{"formula": "trigonal SrPdCr₂O₈", "sg": "No. 147", "xc": "DFT (r2SCAN)", "VB effective density of states at room temperature [cm⁻³]": 3.3e+20, "spacing between the uppermost valence band and the next one of like spin [eV]": 0.00, "magnitude of the VBM offset between spin channels [eV]": 0.62}
{"formula": "triclinic MgCr₂O₂(PO₄)₂", "sg": "No. 2", "xc": "r2SCAN+U", "VB effective density of states at room temperature [cm⁻³]": 3.4e+20, "spacing between the uppermost valence band and the next one of like spin [eV]": 0.03, "magnitude of the VBM offset between spin channels [eV]": 0.75}
{"formula": "SrCuV2O7", "sg": "Pnma", "xc": "DFT (r2SCAN)", "VB effective density of states at room temperature [cm⁻³]": 1.5e+21, "spacing between the uppermost valence band and the next one of like spin [eV]": 0.00, "magnitude of the VBM offset between spin channels [eV]": 0.13}
{"formula": "trigonal TlBaMoF₆", "sg": "No. 163", "xc": "r2SCAN+U", "VB effective density of states at room temperature [cm⁻³]": 1.6e+20, "spacing between the uppermost valence band and the next one of like spin [eV]": 0.06, "magnitude of the VBM offset between spin channels [eV]": 1.38}
{"formula": "monoclinic AgMo₂O₂(PO₄)(P₂O₇)", "sg": "No. 14", "xc": "r2SCAN+U", "VB effective density of states at room temperature [cm⁻³]": 1.7e+20, "spacing between the uppermost valence band and the next one of like spin [eV]": 0.00, "magnitude of the VBM offset between spin channels [eV]": 0.32}
{"formula": "RbFeRuCl6", "sg": "C2", "xc": "r2SCAN+U+rVV10", "VB effective density of states at room temperature [cm⁻³]": 5.5e+20, "spacing between the uppermost valence band and the next one of like spin [eV]": 0.00, "magnitude of the VBM offset between spin channels [eV]": 0.27}
{"formula": "CsCuICl6", "sg": "P1", "xc": "r2SCAN+rVV10", "VB effective density of states at room temperature [cm⁻³]": 2.1e+20, "spacing between the uppermost valence band and the next one of like spin [eV]": 0.25, "magnitude of the VBM offset between spin channels [eV]": 0.19}
{"formula": "triclinic C₈H₁₀CuN₄O₆", "sg": "No. 2", "xc": "r2SCAN+rVV10", "VB effective density of states at room temperature [cm⁻³]": 4.9e+20, "spacing between the uppermost valence band and the next one of like spin [eV]": 0.11, "magnitude of the VBM offset between spin channels [eV]": 0.02}
{"formula": "orthorhombic Cs₂BeCrSe₄", "sg": "No. 70", "xc": "r2SCAN+rVV10", "VB effective density of states at room temperature [cm⁻³]": 1.3e+20, "spacing between the uppermost valence band and the next one of like spin [eV]": 0.02, "magnitude of the VBM offset between spin channels [eV]": 0.59}
{"formula": "Li2Mn3O7", "sg": "P-1", "xc": "r2SCAN+U", "VB effective density of states at room temperature [cm⁻³]": 3.9e+20, "spacing between the uppermost valence band and the next one of like spin [eV]": 0.13, "magnitude of the VBM offset between spin channels [eV]": 0.48}
{"formula": "orthorhombic CdCr₂Se₃S", "sg": "No. 44", "xc": "DFT (r2SCAN)", "VB effective density of states at room temperature [cm⁻³]": 1.5e+20, "spacing between the uppermost valence band and the next one of like spin [eV]": 0.00, "magnitude of the VBM offset between spin channels [eV]": 0.09}
{"formula": "rhombohedral Na₂LiCrBr₆", "sg": "No. 146", "xc": "r2SCAN+U+rVV10", "VB effective density of states at room temperature [cm⁻³]": 3.2e+20, "spacing between the uppermost valence band and the next one of like spin [eV]": 0.00, "magnitude of the VBM offset between spin channels [eV]": 0.06}
{"formula": "rhombohedral CsAg₂CeBr₆", "sg": "No. 146", "xc": "r2SCAN+U", "VB effective density of states at room temperature [cm⁻³]": 3.2e+20, "spacing between the uppermost valence band and the next one of like spin [eV]": 0.00, "magnitude of the VBM offset between spin channels [eV]": 0.00}
{"formula": "rhombohedral Tl₃Np₃ZrS₈", "sg": "No. 166", "xc": "r2SCAN+rVV10", "VB effective density of states at room temperature [cm⁻³]": 2.8e+19, "spacing between the uppermost valence band and the next one of like spin [eV]": 0.00, "magnitude of the VBM offset between spin channels [eV]": 1.47}
{"formula": "triclinic Sr₂Cr₂O₇", "sg": "No. 2", "xc": "r2SCAN+U", "VB effective density of states at room temperature [cm⁻³]": 4.6e+20, "spacing between the uppermost valence band and the next one of like spin [eV]": 0.00, "magnitude of the VBM offset between spin channels [eV]": 2.09}
{"formula": "trigonal TlCr(SO₄)₂", "sg": "No. 147", "xc": "r2SCAN+U", "VB effective density of states at room temperature [cm⁻³]": 1.3e+21, "spacing between the uppermost valence band and the next one of like spin [eV]": 0.07, "magnitude of the VBM offset between spin channels [eV]": 0.36}